CaRhAsF [P4/nmm]
functional: DFT (r2SCAN)
cell volume (8 atoms): 132.5 Å³

GeSb2S2Te2 [R3m]
functional: rev-vdW-DF2
unit cell volume (hexagonal axes): 558.2 Å³
number of formula units Z: 3
volume per atom: 26.58 Å³

CrPb4S2Te3 [I4mm]
functional: PET-OMat-S (machine-learned potential)
unit cell volume (Z = 2): 605.9 Å³

BiCuOTe [P4/nmm]
functional: r2SCAN+rVV10
unit cell volume: 153.7 Å³
number of atoms in the cell: 8
volume per atom: 19.21 Å³

WSTe [P-3m1]
functional: r2SCAN+rVV10+SOC
cell volume V (6 atoms): 130.3 Å³

Al5P2As3 [R3m]
functional: RPBE
unit cell volume (hexagonal axes): 694.1 Å³
number of formula units Z: 3

CaBr2 [Fm-3m]
functional: TM
unit cell volume: 354.8 Å³
number of atoms in the cell: 12

Li3Bi5(PO4)6 [P1]
functional: r2SCAN+rVV10
cell volume V (Z = 1): 499.3 Å³

Ba3Pd3Zn3GaSi2 [Cm]
functional: hybrid DFT (HSE06)
volume of the conventional unit cell: 581.6 Å³
number of atoms in the cell: 24
volume per atom: 24.23 Å³

Mg5Hg2Se7 [R3m]
functional: PET-OMat-S (machine-learned potential)
unit cell volume (hexagonal axes, Z = 3): 1177 Å³
volume per atom: 28.03 Å³

MgGe2Bi2 [P3]
functional: r2SCAN+rVV10
unit cell volume (Z = 16): 2242 Å³

La2TaNb3Ir4 [C222]
functional: HSEsol+SOC
cell volume: 411.8 Å³
number of formula units Z: 2

Re2S2TeSe [Imm2]
functional: WC
cell volume V (24 atoms): 476.9 Å³
volume per atom: 19.87 Å³

Tl3TaSe6 [C2]
functional: DFT (r2SCAN)
unit-cell volume: 1309 Å³
number of formula units Z: 4
volume per atom: 32.73 Å³

Ca2BiNbO6 [C2/m]
functional: hybrid DFT (HSE06)
unit-cell volume (20 atoms): 277.3 Å³

Ba3P2O6 [R-3m]
functional: DFT (r2SCAN)
cell volume V (hexagonal axes, Z = 3): 566.6 Å³

Sn4CSi3 [Pmm2]
functional: PET-OMat-S (machine-learned potential)
unit cell volume (8 atoms): 197.4 Å³
volume per atom: 24.68 Å³

SrPtAs [P6_3/mmc]
functional: DFT (LDA)
unit cell volume: 134.8 Å³
number of atoms in the cell: 6

CaSrHf2O6 [Pmm2]
functional: DFT (PBE)
unit cell volume: 143.0 Å³
number of formula units Z: 1
volume per atom: 14.30 Å³

AuSnSb [P3m1]
functional: DFT (PBEsol)
volume of the unit cell (3 atoms): 73.05 Å³

Ta14N14H [P-6]
functional: DFT (r2SCAN)
unit cell volume (29 atoms): 312.3 Å³

Pd3B2 [R-3c]
functional: hybrid DFT (HSE06)
cell volume (hexagonal axes, Z = 6): 355.9 Å³

Hf4CN [I-4m2]
functional: DFT (r2SCAN)
unit cell volume: 192.4 Å³
number of atoms in the cell: 12
volume per atom: 16.03 Å³

Mo2As3 [C2/m]
functional: PET-OMAD-S (machine-learned potential)
cell volume V: 338.6 Å³
number of formula units Z: 4